DFT results

1. rhombohedral Li4SrP2 (space group R-3m, #166): r2SCAN computed energy gap 1.38 eV
2. orthorhombic FePd3 (space group Pmmn, #59), moments alternating up-down-up-down: r2SCAN computed energy gap 0.00 eV [measured: FePd3 (Pm-3m): band gap = 0 eV (a metal, no gap)]
3. K3CuNi2F9 (space group C2/m): r2SCAN+U computed energy gap 1.19 eV
4. trigonal BeZn5Se2Te4 (space group P3m1, #156): MVS computed energy gap 2.14 eV
5. 6H-rubidium magnesium fluoride: HSE06 computed energy gap 9.30 eV
6. Ca4NdO(BO3)3 (space group Cm): HSE06 (remark: 4f levels left out) computed energy gap 6.12 eV
7. Sr2PtAuP2 (space group P-6m2): r2SCAN computed energy gap 0.00 eV
8. orthorhombic MoB2O6 (space group Ibam, #72): HSE06 computed energy gap 3.96 eV
9. orthorhombic BaAg2MnS4 (space group I222, #23): r2SCAN computed energy gap 0.00 eV
10. TeBr3 (space group Cm), at 0.5 GPa: LC-ωPBE computed energy gap 7.30 eV
11. orthorhombic Al5Sb3Se3 (space group Pmm2, #25): HSEsol computed energy gap 1.41 eV
12. trigonal V4Mo3Os2 (space group P-3m1, #164), at p = 8 GPa: PBEsol computed energy gap 0.00 eV